Li₂SiCl₆ in Fm3̄m
functional: time-dependent LDA
position of the main maximum of −Im(1/ε) in TD-DFT: 21.1 eV